One copper and one strontium atom with their lattice sites swapped in monoclinic SrCuP2O7 (P21/c, monoclinic) (charge: 0) was studied in DFT (r2SCAN), where its site-exchange energy for two neighboring atoms equals 2.79 eV.
Within PET-OMAD-S (machine-learned potential), tetragonal ScPt2Cu (P4/mmm, tetragonal) is found to have a single-crystal elastic constant C44 of 94.35 GPa, a Poisson's ratio (Voigt–Reuss–Hill average) of 0.298, an aggregate compressional wave velocity VP of 4.533 km s⁻¹, a polycrystalline shear wave velocity of 2.433 km s⁻¹ and a Debye temperature from elastic constants of 329.6 K.
Within DFT (r2SCAN), tetragonal Ca2PdZn3Ga4 (P-4m2, tetragonal) is found to have a formation energy of -0.5 eV atom⁻¹.
CaGeO3 perovskite (Pnma, orthorhombic) was studied in DFT (r2SCAN), where its effective longitudinal optical phonon frequency equals 78 meV.
Within DFT (r2SCAN), TmCd2SbO6 (R3) is found to have a density of states effective mass for electrons of 0.29 m₀, an effective density of states for electrons at T = 300 K of 3.9e+18 cm^-3, a spacing of the two lowest CBs of 3.07 eV, an effective hole mass of 3.4 m₀, a density of states effective mass of holes of 5.3 m₀ and a VB effective density of states at 300 K of 3.1e+20 cm^-3.
rhombohedral Hf2V3Ni (R-3m, rhombohedral) was studied in DFT (r2SCAN), where its electrical resistivity at 300 K equals 64 μΩ-cm.
Within r2SCAN+rVV10, neutral V_{Cd} in tetragonal ordered Hg0.5Cd0.5S (P-4m2, tetragonal) (μ_Cd at the Cd-rich limit) is found to have a net magnetic moment change Δμ of 0.0 μB.
Within TM, orthorhombic Cu2ZnGeSe2Te2 (Fmm2, orthorhombic) is found to have a density of states N(E) averaged over approximately EF ± 0.2 eV of 0.094 states/eV per atom.
tetragonal LaMg2PtIn (I4mm, tetragonal) was studied in DFT (r2SCAN), where its DOS(EF) (with SOC) equals 0.50 per eV per atom.
Ir(001) on SrO(001) (rock salt structure) was studied in r2SCAN+rVV10 (remark: this method failed a lab check: a work of adhesion's change between two substrates), where its work of separation W_sep equals 1.27 J m⁻², its adhesion energy Wad (capped at twice the metal's surface energy) equals 1.27 J m⁻² and its Young–Dupré contact angle equals 130 degrees.
the interface of GaAs with AlAs1−xPx (x = 0.125), strained to GaAs (110) was studied in HSE06 + spin-orbit coupling, where its Ec(AlAs0.875P0.125) - Ec(GaAs) equals 0.047 eV, its Ev(GaAs) - Ev(AlAs0.875P0.125) equals 0.635 eV, its theoretical Eg(GaAs) equals 1.304 eV and its theoretical Eg(AlAs0.875P0.125) equals 1.987 eV.
triclinic Na2SiO2(OH)2·4H2O (P-1, triclinic) was studied in r2SCAN+rVV10, where its theoretical smallest direct gap equals 5.22 eV.
Within hybrid DFT (HSE06), tetragonal Tl2TeI2Br4 (I4/m, tetragonal) is found to have a theoretical band gap of 2.3 eV.
Within DFT (r2SCAN), the (110) surface of B2 RhAl (terminated by RhAl over RhAl) is found to have a work function Φ of 4.9 eV.
Within optPBE-vdW, trigonal ZrNb2MoS8 (P3m1, trigonal) is found to have a density of states N(E) averaged over approximately EF ± 0.4 eV of 0.460 states/eV per atom and a largest atomic spin magnetic moment of 0.000 μB.
La_{In} in orthorhombic LaInS3 (Pnma, orthorhombic) was studied in r2SCAN with HSE06 band edges, where its donor level (0/+1) above Ev equals 0.26 eV and its donor ionization energy (0/+1) equals 1.54 eV.
Within r2SCAN+rVV10, trigonal Ta2C(10-10) deposited on tetragonal NbP(001) is found to have a shortest distance across the interface of 2.08 Å.
Within r2SCAN+rVV10, rhombohedral Na4UZr3Te8 (R-3m, rhombohedral) is found to have a formation energy of -1.1 eV atom⁻¹.
Fe5N (C2/c) was studied in DFT (r2SCAN), where its cell volume per atom equals 11 Å³ per atom.
Within BEEF-vdW, tetragonal MgZn2SSe2 (I-4m2, tetragonal) is found to have a hole effective mass mh* harmonically averaged over directions of 0.374 m₀, a shear modulus (VRH average) of 23.08 GPa, a Young's modulus E in the Hill approximation of 60.63 GPa, a single-crystal elastic constant C11 of 93.62 GPa and a single-crystal elastic constant C12 of 23.61 GPa.
cubic Ta3Pd (Pm-3n, cubic) was studied in optB88-vdW, where its formation energy equals -0.1 eV atom⁻¹.
Within r2SCAN+rVV10, tetragonal MgAs2P2 (P41212, tetragonal) (temperature: 300) is found to have a phonon thermal conductivity along the c axis at 300 K from r2SCAN Boltzmann transport calculations of 6.23 W/mK.
Within DFT (r2SCAN), orthorhombic Hf2Ni3Si4 (Cmce, orthorhombic) is found to have an interband imaginary permittivity ε″ at 3 eV of 16 and an interband imaginary permittivity ε″ at 5 eV of 11.
Within DFT (r2SCAN), orthorhombic YAlO3 (Pnma, orthorhombic) (T = 600 K) is found to have a lattice thermal conductivity of 5.6 W/mK, a κL (isotopically pure) of 5.6 W/mK, a κ_lat (grain size 100 nm) of 4.3 W/mK, a lattice thermal diffusivity αL of 1.5 mm²/s, a volumetric heat capacity at constant volume of 3.72 MJ/(m³ K) and a heat-capacity-weighted anharmonic phonon linewidth as a percentage of frequency of 3.4.
tetragonal TiPtGa2 (P4/mmm, tetragonal) was studied in DFT (r2SCAN), where its real permittivity ε′ at 633 nm equals 2.8 and its Im(ε) at 633 nm equals 18.
trigonal Sc2Zr3N4 (P-3m1, trigonal) was studied in DFT (r2SCAN), where its formation energy equals -1.9 eV atom⁻¹.
tetragonal HfVAl6 (P4/mmm, tetragonal) was studied in DFT (r2SCAN), where its product of resistivity and electron mean free path along the least favourable axis equals 40.5 ×10⁻¹⁶ Ω m² and its spin polarization of the current equals -4 %.
Al2MoSe4 (P-1) was studied in r2SCAN+rVV10, where its cell volume per atom equals 23 Å³ per atom.
Within DFT (r2SCAN), hexagonal NbMnP (P-62m, hexagonal) is found to have an electronic density of states at the Fermi level N(EF) of 0.44 per eV per atom.
Within r2SCAN with the coupling to phonons, Ti4SiC3 MAX phase is found to have an electronic heat capacity coefficient γel (r2SCAN functional) of 11.35 mJ/(mol K²).
Within r2SCAN+rVV10, Fm-3m Co2MnSi(110) on C2/c Ba2ZnO3(001) (remark: this method failed a lab check: work of separation) is found to have a work of separation W_sep of 1.03 J m⁻².
Ti0.82La0.18Ox glass was studied in r2SCAN+rVV10 (remark: a learned potential made the glass), where its harmonic vibrational heat capacity per unit mass at 100 K equals 0.217 kJ/(kg K), its harmonic vibrational heat capacity per unit mass at 150 K equals 0.343 kJ/(kg K), its harmonic vibrational heat capacity per unit mass at 200 K equals 0.442 kJ/(kg K), its harmonic vibrational heat capacity per unit mass at 250 K equals 0.516 kJ/(kg K), its harmonic vibrational heat capacity per unit mass at 300 K equals 0.570 kJ/(kg K) and its harmonic vibrational heat capacity per unit mass at 400 K equals 0.640 kJ/(kg K).